r²SCAN+rVV10 gives Ge3N (Cmmm) a cell volume (Z = 4) of 552.3 Å³.